Calculated properties

Within r²SCAN, rhombohedral MoSe2F (space group R-3m) is found to have a volume of the conventional unit cell (hexagonal axes) of 227.7 Å³ and a number of formula units Z of 3. hexagonal MgMnVTe3 (space group P-6m2) was studied in r2SCAN+rVV10, where its volume of the conventional unit cell (24 atoms) equals 582.7 Å³. cubic Ba2AuAs (space group Fm-3m) was studied in PBEsol, where its volume of the conventional unit cell (16 atoms) equals 484.6 Å³ and its volume per atom equals 30.29 Å³. TiMoS3 (space group P21/m) was studied in PBEsol, where its volume of the conventional unit cell (Z = 2) equals 161.2 Å³. Within PBEsol, tetragonal U2Ir2In (space group P4/mbm) is found to have a volume of the conventional unit cell of 199.7 Å³, a number of formula units Z of 2 and a volume per atom of 19.96 Å³. Within r²SCAN, Pd4B (space group C2/c) is found to have a volume of the conventional unit cell of 272.0 Å³ and a number of atoms in the cell of 20. monoclinic Au2Ga2SSe3 (space group C2) was studied in rev-vdW-DF2, where its volume of the conventional unit cell equals 381.0 Å³ and its number of formula units Z equals 2. Within r²SCAN, hexagonal Zr6CuGa2 (space group P-62m) is found to have a volume of the conventional unit cell of 181.9 Å³ and a number of formula units Z of 1. monoclinic K2TlInBr4 (space group P2/m) was studied in r2SCAN+rVV10, where its volume of the conventional unit cell (8 atoms) equals 283.7 Å³ and its volume per atom equals 35.46 Å³. Within r2SCAN+rVV10, tetragonal Ta2N3 (space group P-4m2) is found to have a volume of the conventional unit cell (5 atoms) of 50.75 Å³. trigonal ordered Mg0.5Cd0.5S (space group P3m1) was studied in BEEF-vdW, where its volume of the conventional unit cell equals 99.38 Å³ and its number of atoms in the cell equals 4. Within PBE, ScYN2 (space group R3m) is found to have a volume of the conventional unit cell (hexagonal axes) of 196.7 Å³ and a number of formula units Z of 3. Within PBEsol, tetragonal Li2AlInTe4 (space group I-4) is found to have a volume of the conventional unit cell of 496.1 Å³ and a number of formula units Z of 2. Rb2SnO3 (space group Cmcm) was studied in r²SCAN, where its volume of the conventional unit cell equals 459.6 Å³ and its number of atoms in the cell equals 24. trigonal AlGa3P4 (space group P3m1) was studied in PBEsol, where its volume of the conventional unit cell equals 161.6 Å³, its number of formula units Z equals 1 and its volume per atom equals 20.20 Å³. Within optB86b-vdW, tetragonal TaWN (space group P4/nmm) is found to have a volume of the conventional unit cell (Z = 2) of 74.58 Å³.